DFT results

At the r2SCAN with HSE06 band edges level, Nb vacancy in Sr2GaNbO6 (space group I4/m) shows a number of unpaired electrons in the +2 charge state of 1, a number of unpaired electrons in the +1 charge state of 0.00, a number of unpaired electrons in the -1 charge state of 0.00 and a number of unpaired electrons in the -5 charge state of 0.00.
According to r2SCAN with HSE06 band edges, the hydrogen interstitial in Li<sub>2</sub>Pt(IO<sub>3</sub>)<sub>6</sub> (space group P3) (remark: further charges may be stable) has a number of unpaired electrons in the +1 charge state of 0.00, a number of unpaired electrons in the 0 charge state of 1 and a number of unpaired electrons in the -1 charge state of 0.00.
At the r2SCAN with HSE06 band edges level, an aluminum atom occupying a silicon lattice site in Y<sub>3</sub>CuSiS<sub>7</sub> (space group P6<sub>3</sub>) (remark: further charges may be stable) shows a number of unpaired electrons in the 0 charge state of 1 and a number of unpaired electrons in the -1 charge state of 0.00.
According to r2SCAN with HSE06 band edges, a cobalt atom occupying a cadmium lattice site in Cd<sub>2</sub>OSe (space group I-42d) has a number of unpaired electrons in the +1 charge state of 4 and a number of unpaired electrons in the 0 charge state of 3.
According to r2SCAN with HSE06 band edges, a tantalum-on-lithium antisite in Li<sub>7</sub>TaO<sub>6</sub> (space group R3) (3a site at (0, 0, 0)) has a number of unpaired electrons in the -2 charge state of 0.00.
According to r2SCAN+rVV10 with HSE06 band edges, F on S's site in CsSCN (space group Pnma) has a number of unpaired electrons in the +1 charge state of 0.00, a number of unpaired electrons in the 0 charge state of 1 and a number of unpaired electrons in the -1 charge state of 0.00.
According to r2SCAN+rVV10 with HSE06 band edges, a sulfur-on-selenium antisite in Ba<sub>4</sub>SeS<sub>3</sub> (space group Cmmm) (remark: Its formation energy is below zero at every Fermi level, so either the crystal takes up this defect in bulk, or a competing phase that would limit it isn't listed) has a number of unpaired electrons in the +1 charge state of 1 and a number of unpaired electrons in the 0 charge state of 0.00.
At the r2SCAN with HSE06 band edges level, a barium monovacancy in Ba<sub>2</sub>ZnTeO<sub>6</sub> (space group R-3m) (6c (0, 0, 0.28)) (remark: The perfect crystal gains by a distortion that a defect or a carrier set off in another calculation, so it is probably unstable at 0 K, and these numbers are for the undistorted form) shows a number of unpaired electrons in the +1 charge state of 1, a number of unpaired electrons in the 0 charge state of 0.00, a number of unpaired electrons in the -1 charge state of 1 and a number of unpaired electrons in the -2 charge state of 0.00.